Calculated properties

a-ZrOxNy (N/(N+O) = 0.45) was studied in r²SCAN+rVV10 (remark: a learned potential made the glass), where its ε_∞ equals 6.47 and its total static dielectric constant equals 31.0.
Within r²SCAN+rVV10, AlCa3Sb3 in #62 is found to have an energy offset between the first and second valence bands of 0.00 eV.
Within r2SCAN meta-GGA, PtMgO3 in #161 (300 K) is found to have a phonon frequency at which cumulative κ_lat reaches 50% of the total of 79 cm⁻¹ and a phonon frequency at which cumulative κ_lat reaches 90% of the total of 159 cm⁻¹.
amorphous As40Te50Se10 was studied in r²SCAN+rVV10 (remark: a learned potential made the glass; this method failed its lab check; its conductivities tend to be low), where its κ_AF at 100 K equals 0.126 W m⁻¹ K⁻¹, its κ_AF at 150 K equals 0.130 W m⁻¹ K⁻¹, its κ_AF at 200 K equals 0.132 W m⁻¹ K⁻¹, its κ_AF at 250 K equals 0.133 W m⁻¹ K⁻¹, its κ_AF at 400 K equals 0.134 W m⁻¹ K⁻¹ and its κ_AF at 500 K equals 0.134 W m⁻¹ K⁻¹.
Ga5CoHo in #123 was studied in r2SCAN meta-GGA, where its mean atomic volume equals 16.7 Å^3/atom.
Within r2SCAN meta-GGA, Zr2AsTe in R3m is found to have a spin polarization P of the electric current (P < 0 for minority spin) of 0.00 %, a smallest unscreened plasma frequency for any polarisation direction of 4.19 eV, an ω_p (maximum over directions) of 4.76 eV, a resistivity–mean free path product of 14.2 10⁻¹⁶ Ω m², a resistivity × electron MFP, best axis of 11.9 10⁻¹⁶ Ω m² and a ρ_0λ along the worst transport axis of 15.7 10⁻¹⁶ Ω m².
Within r²SCAN+U, FeBi2SbO8 in #65 is found to have a nearest-neighbour bond length d(Fe–O) of 1.95 Å, a nearest-neighbour bond length d(Sb–O) of 1.99 Å and a nearest-neighbour bond length d(Bi–O) of 2.19 Å.
Within r²SCAN+rVV10, Tl2Cs2Se3 in #12 is found to have a nearest-neighbour bond length d(Tl–Se) of 2.75 Å and a nearest-neighbour bond length d(Cs–Se) of 3.56 Å.
TlInSe2O8 in #12 was studied in r²SCAN shifted to the HSE06 gap, where its E_onset (direct absorption, α = 1/μm) equals 4.54 eV, its theoretical optical absorption onset relative to E_g equals 0.29 eV, its E_onset (direct absorption, α = 10/μm) equals 5.21 eV, its α at 589 nm (direct transitions only) equals 0.00 per μm and its photovoltaic efficiency limit of a 0.5 μm film from direct optical transitions equals 0.0 %.
Within r2SCAN meta-GGA, TaInTl2S5 in #9 is found to have a density of 6.10 g/cm³, an energy relative to competing phases of 55 meV per atom and a crystal binding energy relative to isolated atoms of 4.05 eV/atom.
Within r²SCAN+rVV10, Au3Se5 in #1 is found to have a mean atoms-in-molecules (AIM) basin volume for Au of 23.3 Å^3 and a mean atoms-in-molecules (AIM) basin volume for Se of 26.3 Å^3.
Ni substituting for Pt (site 2 of 5) in VPt12Zn3 in P4/mmm (8.33% Ni) was studied in N12, where its near-Fermi-level density of states (DOS, window half-width ≈ 0.4 eV) equals 0.873 states/eV per atom.
Antisite Te on the Cd sublattice in BeCd3Te4 in #121 (Wyckoff position 2a (0, 0, 0)) was studied in r²SCAN+rVV10 with HSE06 band edges, where its unpaired-spin count for q = +2 equals 0.00, its unpaired-spin count for q = +1 equals 1, its unpaired-spin count for q = 0 equals 0.00, its unpaired-spin count for q = -1 equals 1 and its unpaired-spin count for q = -2 equals 0.00.
Within r2SCAN meta-GGA, a random substitutional alloy of FexMn1−xB4 (x = 0.75) in #58 is found to have a site-averaged size of the atomic-sphere spin moment on iron of 0.20 μB and a site-averaged size of the atomic-sphere spin moment on manganese of 0.68 μB.
Within PBEsol+DMFT, MnCdSe2 in P-6m2 (2 + 2 superlattice) (remark: not the ground state) is found to have a largest persistent d-electron local moment in the paramagnet of 4.752 μB and a maximum instantaneous local moment of a d shell of 4.778 μB.
Within r²SCAN+SOC, negative charge carriers (e⁻) in SmKCs2Cl6 in #225 is found to have an absolute Seebeck coefficient S(T = 300 K) at doping level N = 1e+18 cm⁻³ of -631 μV K⁻¹, an absolute Seebeck coefficient S(T = 300 K) at doping level N = 1e+19 cm⁻³ of -434 μV K⁻¹, an absolute Seebeck coefficient S(T = 300 K) at doping level N = 1e+20 cm⁻³ of -245 μV K⁻¹ and an absolute Seebeck coefficient S(T = 300 K) at doping level N = 1e+21 cm⁻³ of -98 μV K⁻¹.
Within r²SCAN+rVV10, Mo2Se3S in P3m1 (at 300 K) is found to have a κ_lat (a axis) of 58 W m⁻¹ K⁻¹, a b-axis lattice thermal conductivity of 58 W m⁻¹ K⁻¹ and a κ_ph ∥ c of 1.6 W m⁻¹ K⁻¹.
Within r²SCAN+rVV10, C10H2N4O8Pb3 in #15 is found to have a ⟨q_Bader⟩(Pb) of 1.45 e, a ⟨q_Bader⟩(C) of 1.07 e, a ⟨q_Bader⟩(O) of -1.26 e, a ⟨q_Bader⟩(N) of -1.32 e and a ⟨q_Bader⟩(H) of 0.12 e.
Within HSE06 hybrid DFT, ZnCdTl2F6 in #225 (lattice parameters set to Cs2CdZnF6 values) (remark: without LO-TO splitting) is found to have a top zone-centre optical mode of 442 cm⁻¹.
Rh2HfYb in #123 was studied in r2SCAN meta-GGA, where its saturation magnetisation μ_0M_s equals 0.056 T and its spin polarization at E_F equals -66 %.
RbGaH2P2O6 in #186 was studied in r2SCAN meta-GGA, where its rubidium 4p occupation number per atom equals 6.0, its occupied Rb 4p band centre relative to the VBM equals -8.55 eV, its gallium 4s occupation number per atom equals 0.5, its occupied Ga 4s band centre relative to the VBM equals -7.74 eV, its gallium 4p occupation number per atom equals 0.8 and its occupied Ga 4p band centre relative to the VBM equals -5.48 eV.
Within PET-OMat-S (machine-learned potential), Nb4AgAlC2 in P-6m2 is found to have a mean atomic volume of 15.1 Å^3/atom.
Within r2SCAN meta-GGA, ZnFe4Ge in #12 is found to have a plasma energy ħω_p of 5.29 eV, a r.m.s. Fermi speed of 6.74 ×10⁵ m/s, a ρ_0λ product of 13.1 ×10⁻¹⁶ Ω m², a plasma frequency along the direction where it is lowest of 4.81 eV, a max. plasma freq. of 5.76 eV and a ρλ product along the best axis of 11.7 ×10⁻¹⁶ Ω m².
Within r2SCAN meta-GGA, wurtzite ZnS is found to have a highest LO frequency of the IR-active modes of 343 cm⁻¹. When ZnS (cubic, F-43m) is measured, the zone-centre LO phonon is 352 cm⁻¹ (300 K).